Q: What does r2SCAN give for Na4Cs2Te3 (I4/mmm)?
A: The volume of the unit cell is 679.7 Å³, the number of atoms in the cell is 18 and the volume per atom is 37.76 Å³.

Q: What does r2SCAN give for SbAsO4 (P21/m)?
A: The conventional cell volume is 183.2 Å³ and the number of formula units Z is 2.